Simulation summary

OsZrP (P-62m, #189) / r²SCAN / cell volume V: 138.1 Å³ / number of formula units Z: 3
WCd3N4 (Pmn21, #31) / HSE / cell volume V (Z = 2): 244.3 Å³
LiBaAuC4 (C2) / r²SCAN / unit cell volume: 267.5 Å³ / number of formula units Z: 2
AlGa4BN2As4 (Cm, #8) / r²SCAN / unit cell volume (24 atoms): 414.4 Å³
InGa2N3 (P-3m1, #164) / PET-OMat-S+D3(BJ) (machine-learned potential) / volume of the unit cell: 63.59 Å³ / number of atoms in the cell: 6
Zr6CN2 (P-31m, #162) / GGA-PBEsol / unit cell volume: 145.9 Å³ / number of formula units Z: 1
BaSc2AgZn (I4mm) / r²SCAN+D3(BJ)+SOC / unit-cell volume: 263.1 Å³ / number of formula units Z: 2
AlTaO4 (C2/m) / GGA-PBE / volume of the unit cell: 291.2 Å³ / number of formula units Z: 4
delafossite InCuO2 (R-3m, #166) / GGA-PBE / cell volume (hexagonal axes): 171.3 Å³ / number of atoms in the cell: 12
ZnSrO2 (Pmc21, #26) / HSE / cell volume (Z = 2): 117.9 Å³
CuRbO (I4/mmm, #139) / MACE-MPA-0 (machine-learned potential) / unit cell volume (24 atoms): 550.9 Å³
Zn2Ag2Cl7 (C2/m, #12) / r²SCAN+rVV10 / cell volume V: 568.5 Å³ / number of atoms in the cell: 22
Nb4Pb3O13 (R3m, #160) / r²SCAN+rVV10 / cell volume (hexagonal axes, 60 atoms): 886.8 Å³
Al2CuO4 spinel / PET-OMat-S (machine-learned potential) / cell volume V: 542.9 Å³ / number of atoms in the cell: 56
SiSn (P-3m1, #164) / PET-OMat-S (machine-learned potential) / unit-cell volume: 110.2 Å³ / number of formula units Z: 2
Ta2Ti2C3 (P-1, #2) / r²SCAN / volume of the unit cell: 84.27 Å³ / number of formula units Z: 1